r2SCAN with HSE06 band edges run on PtSi₃P₂ [P1], point defect V_{Pt}, Wyckoff position 1a at (0, 0, 0), chemical potentials most favourable to the defect finished: formation energy at the VBM for charge state -4 = 7.71 eV
r2SCAN with HSE06 band edges run on C (carbon) [Fd3̄m], point defect P_{C}, optimal growth conditions for forming the defect (remark: further charges may be stable) finished: formation energy at the VBM for charge state +1 = 2.23 eV
r2SCAN with HSE06 band edges run on Zn₂MoO₄(TeO₃) [P2₁], point defect Co_{Zn}, Wyckoff position 2a at (0.02, 0, 0.26), chemical potentials most favourable to the defect finished: formation energy at the VBM for charge state +3 = -1.73 eV, formation energy at the VBM for charge state +2 = -2.26 eV, formation energy at the VBM for charge state +1 = -1.64 eV, formation energy at the VBM for charge state -1 = 4.22 eV
r2SCAN with HSE06 band edges run on ScIn(BO₃)₂ [R3̄], point defect Si_{B}, optimal growth conditions for forming the defect finished: formation energy at the VBM for charge state +1 = -1.21 eV, formation energy at the VBM for charge state -1 = 8.04 eV